ZrTe₃ (space group Cmcm), (061) face | r2SCAN+D4 | work function 5.04 eV
Ru₃ZrHf₂ (space group P4/mmm) | DFT-r2SCAN | shear modulus 102 GPa | Young's modulus 261 GPa | Poisson ratio 0.29 | density 12.2 g/cm³ | hydrostatic bulk modulus 204 GPa | universal anisotropy index 0.38
Pa₂PbSe₆ (space group P3̄1m) | r2SCAN+rVV10 | mean Bader basin volume (Pb) 26.7 Å³ | mean Bader basin volume (Pa) 20.1 Å³ | mean Bader basin volume (Se) 35.5 Å³
K₂NHS₂O₆ (space group C2/c) | DFT-r2SCAN | density 2.52 g/cm³ | energy above competing phases 55 meV/atom | cohesive energy 4.16 eV/atom [observed: density 2.49 g/cm³ (monoclinic, single crystal)]
melilite-type Be₂Nd₂SiO₇, evaluated at temperature T = 300 K | DFT-r2SCAN | lattice thermal conductivity within one 100 nm grain (a) 5.1 W/(m K) | lattice thermal conductivity within one 100 nm grain (b) 5.1 W/(m K) | lattice thermal conductivity within one 100 nm grain (c) 4.0 W/(m K)
Nb2Rh2GaSb (space group I-42d) | r2SCAN with spin–orbit coupling (remark: The undoped crystal's own electrons and holes change the coefficient by 10 μV/K or more up to 10¹⁸ per cm³ at 600 K and up to 10¹⁹ at 900 K, and the second set's often at heavier doping and lower temperature too. Those values, of which some even have their sign reversed, hang on the gap, and on giving electrons and holes the same relaxation time. HSE06 gives these bands a gap of 0.91 eV) | undoped Seebeck coefficient with scattering by density of states (300 K) -605 μV/K | undoped Seebeck coefficient with scattering by density of states (600 K) -299 μV/K | undoped Seebeck coefficient with scattering by density of states (900 K) -234 μV/K
VAs (space group Cmcm) | DFT-r2SCAN | mean Bader charge (V) 0.99 e | mean Bader charge (As) -0.99 e
Ga₅As₃Te₃ (space group Cm) | DFT-HSE06 | calculated band gap 0.86 eV